Task: estimate the DFT (PBE) result for AlB2-type yttrium diboride.
Answer: volume of the conventional unit cell (3 atoms) 36.18 Å³

Q: What does CHGNet 0.3.0 (machine-learned potential) give for BiFeO3 (bismuth ferrite) (space group No. 160)?
A: The unit cell volume (hexagonal axes, 15 atoms) is 200.7 Å³.

Q: What does DFT (r2SCAN) give for NiB3 (space group No. 62)?
A: The conventional cell volume is 122.9 Å³, the number of formula units Z is 4 and the volume per atom is 7.680 Å³.

Task: estimate the r2SCAN+rVV10 result for RhTaF8 (space group No. 2).
Answer: unit-cell volume (Z = 2) 272.6 Å³

Task: estimate the DFT (r2SCAN) result for V2CuAl (space group I4/mmm).
Answer: unit cell volume 104.3 Å³ and number of formula units Z 2

Q: What does r2SCAN+D3(BJ)-ATM give for Ba3SiSe4O (space group No. 160)?
A: The volume of the conventional unit cell (hexagonal axes) is 818.6 Å³ and the number of formula units Z is 3.

Q: What does DFT (PBEsol) give for Ba2CaTaS6 (space group C2/m)?
A: The unit cell volume is 494.8 Å³ and the number of atoms in the cell is 20.

Task: estimate the r2SCAN+D3(BJ) result for In4SSeTe4 (space group Cm).
Answer: unit-cell volume (20 atoms) 585.9 Å³